First-principles data

PBEsol, harmonic predicts that BeRh2Zr (space group Fm-3m) (element: Be) has a ratio of upper to lower edge frequency of the lowest phonon band gap (PBEsol, 1 if no gap) of 1.23, a zero-point vibrational energy calculated with PBEsol of 38.2 meV per atom, a vibrational contribution to the entropy at T = 298 K from DFT-PBEsol of 114.4 J/(mol K), an average Be vibrational frequency (PBEsol) of 310 cm⁻¹, a beryllium mean force constant ⟨F⟩ calculated with PBEsol of 52 N/m and a DFT-PBEsol per-axis ⟨u²⟩^(1/2) of Be at T = 0 K of 0.0789 angstrom.
PBEsol, harmonic gives GaNaH3 (space group C2/m) a ratio of upper to lower edge frequency of the lowest phonon band gap (PBEsol, 1 if no gap) of 1.15, a zero-point vibrational energy calculated with PBEsol of 118.3 meV per atom, a vibrational contribution to the entropy at T = 298 K from DFT-PBEsol of 99.5 J/(mol K) and a PBEsol harmonic phonon heat capacity CV at 298 K of 74.0 J/(mol K).
PBEsol, harmonic gives LaSi (space group Cmcm) a ratio of upper to lower edge frequency of the lowest phonon band gap (PBEsol, 1 if no gap) of 1.43, a zero-point vibrational energy calculated with PBEsol of 32.2 meV per atom, a vibrational contribution to the entropy at T = 298 K from DFT-PBEsol of 67.0 J/(mol K) and a PBEsol harmonic phonon heat capacity CV at 298 K of 46.6 J/(mol K).
PBEsol, harmonic gives CdAgTlSe2 (space group I-4m2) a ratio of upper to lower edge frequency of the lowest phonon band gap (PBEsol, 1 if no gap) of 1, a zero-point vibrational energy calculated with PBEsol of 15.6 meV per atom and a vibrational contribution to the entropy at T = 298 K from DFT-PBEsol of 267.0 J/(mol K).
PBEsol, harmonic predicts that CH2N2 (space group Fdd2) has a ratio of upper to lower edge frequency of the lowest phonon band gap (PBEsol, 1 if no gap) of 1.13, a zero-point vibrational energy calculated with PBEsol of 216.5 meV per atom, a vibrational contribution to the entropy at T = 298 K from DFT-PBEsol of 22.5 J/(mol K) and a PBEsol harmonic phonon heat capacity CV at 298 K of 39.5 J/(mol K).
PBEsol, harmonic gives ScRu2Sb (space group Fm-3m) (element: Sb) a ratio of upper to lower edge frequency of the lowest phonon band gap (PBEsol, 1 if no gap) of 1.21, a zero-point vibrational energy calculated with PBEsol of 35.7 meV per atom, a vibrational contribution to the entropy at T = 298 K from DFT-PBEsol of 116.0 J/(mol K), a PBEsol harmonic phonon heat capacity CV at 298 K of 92.4 J/(mol K), an average Sb vibrational frequency (PBEsol) of 162 cm⁻¹ and a DFT-PBEsol per-axis ⟨u²⟩^(1/2) of Sb at T = 298 K of 0.057 angstrom.
PBEsol, harmonic predicts that Nb2Zr3Ge3B (space group P63/mcm) has a ratio of upper to lower edge frequency of the lowest phonon band gap (PBEsol, 1 if no gap) of 1.65, a zero-point vibrational energy calculated with PBEsol of 42.2 meV per atom and a vibrational contribution to the entropy at T = 298 K from DFT-PBEsol of 241.2 J/(mol K).
PBEsol, harmonic gives AgBiSe2 (space group P-3m1) a ratio of upper to lower edge frequency of the lowest phonon band gap (PBEsol, 1 if no gap) of 1, a zero-point vibrational energy calculated with PBEsol of 17.2 meV per atom and a vibrational contribution to the entropy at T = 298 K from DFT-PBEsol of 190.4 J/(mol K).
PBEsol, harmonic gives VMg2N3 (space group Cc) a ratio of upper to lower edge frequency of the lowest phonon band gap (PBEsol, 1 if no gap) of 1.01, a zero-point vibrational energy calculated with PBEsol of 79.4 meV per atom, a vibrational contribution to the entropy at T = 298 K from DFT-PBEsol of 86.4 J/(mol K) and a PBEsol harmonic phonon heat capacity CV at 298 K of 105.0 J/(mol K).
PBEsol, harmonic gives Pd3LiNa2 (space group R-3m) a ratio of upper to lower edge frequency of the lowest phonon band gap (PBEsol, 1 if no gap) of 1.2, a zero-point vibrational energy calculated with PBEsol of 31.6 meV per atom, a vibrational contribution to the entropy at T = 298 K from DFT-PBEsol of 204.6 J/(mol K) and a PBEsol harmonic phonon heat capacity CV at 298 K of 139.8 J/(mol K).
PBEsol, harmonic predicts that CaY2Co2 (space group R-3m) (element: Ca) has a ratio of upper to lower edge frequency of the lowest phonon band gap (PBEsol, 1 if no gap) of 1, a zero-point vibrational energy calculated with PBEsol of 27.3 meV per atom, a vibrational contribution to the entropy at T = 298 K from DFT-PBEsol of 181.0 J/(mol K), an average Ca vibrational frequency (PBEsol) of 116 cm⁻¹, a calcium mean force constant ⟨F⟩ calculated with PBEsol of 34 N/m and a DFT-PBEsol per-axis ⟨u²⟩^(1/2) of Ca at T = 0 K of 0.0625 angstrom.
PBEsol, harmonic gives SnCaSr3O6 (space group R-3c) a ratio of upper to lower edge frequency of the lowest phonon band gap (PBEsol, 1 if no gap) of 1, a zero-point vibrational energy calculated with PBEsol of 50.7 meV per atom, a vibrational contribution to the entropy at T = 298 K from DFT-PBEsol of 266 J/(mol K) and a PBEsol harmonic phonon heat capacity CV at 298 K of 232 J/(mol K).